Simulation summary

amorphous Si65Al35 oxynitride with 53% N / r²SCAN+rVV10 (remark: a learned potential made the glass) / vibrational contribution to the entropy at room temperature: 1.42 k_B per atom / ZPE: 104 meV per atom
melt-quenched amorphous Si0.22Zr0.18Zn0.06Te0.54O1.94 / r²SCAN+rVV10 (remark: a learned potential made the glass) / vibrational contribution to the entropy at room temperature: 2.54 k_B per atom / ZPE: 72.1 meV per atom
melt-quenched amorphous Si0.69B0.31O1.845 / r²SCAN+rVV10 (remark: a learned potential made the glass) / vibrational contribution to the entropy at room temperature: 1.65 k_B per atom / ZPE: 112 meV per atom